DFT results

At the r2SCAN+U level, h-TmFeO$_{3}$ shows a total mag. moment w/o 4f contribution of 0.00 μB per formula unit.
At the r2SCAN level, Er2Co7B3 (P6/mmm) shows a total mag. moment w/o 4f contribution of 5.68 μB per formula unit and a magnetisation excluding the 4f contribution of 0.49 T.
At the r2SCAN level, PrCoGe (P4/nmm) shows a total mag. moment w/o 4f contribution of 0.00 μB per formula unit.
At the r2SCAN+U level, CaTbMo$_{2}$O$_{8}$ (I-4) shows a total mag. moment w/o 4f contribution of 0.00 μB per formula unit.
At the r2SCAN level, Nd2CuO4 (Cmce) shows a total mag. moment w/o 4f contribution of 0.00 μB per formula unit.